Computed values

Cd3Se2Te (Cmc21)
functional: bond-order (force field)
cell volume (Z = 4): 709.4 Å³

NiCo2Ti11C11 (P4/mmm)
functional: DFT (r2SCAN)
unit cell volume (Z = 1): 258.8 Å³

BaSrCa2Li (P4/mmm)
functional: PBEsol+D3(BJ)
cell volume: 213.2 Å³
number of atoms in the cell: 5
volume per atom: 42.64 Å³

In4Ge(PF6)4BrF (P1)
functional: DFT (r2SCAN)
unit cell volume (35 atoms): 600.2 Å³

VGeO4 (I-4)
functional: DFT (LDA)
unit-cell volume: 186.7 Å³
number of formula units Z: 2

Ga4P2AsSb (Amm2)
functional: GFN1-xTB (tight binding)
volume of the conventional unit cell: 389.3 Å³
number of atoms in the cell: 16

α-Pd3Nb
functional: DFT (r2SCAN)
unit-cell volume: 122.1 Å³
number of formula units Z: 2
volume per atom: 15.26 Å³

ScK2CsP2O8 (P-3m1)
functional: DFT (PBEsol)
unit cell volume: 204.3 Å³
number of formula units Z: 1

Sn3S2Se (Immm)
functional: DFT (PBEsol)
cell volume (12 atoms): 293.6 Å³

WV3Si2C2 (P3m1)
functional: DFT (PBEsol)
volume of the conventional unit cell (8 atoms): 91.73 Å³

HgBe3S2Se2 (R3m)
functional: DFT (PBEsol)
volume of the conventional unit cell (hexagonal axes): 431.1 Å³
number of formula units Z: 3

Ca3LaTi4O12 (Pm)
functional: r²SCAN+U
unit cell volume (20 atoms): 230.2 Å³
volume per atom: 11.51 Å³